Within r2SCAN+SOC, In2B4As3Sb3 [P3m1] is found to have a V/N of 21 Å3/atom.

V9Se8 [P1] was studied in DFT-HSE06, where its V/N equals 17 Å3/atom.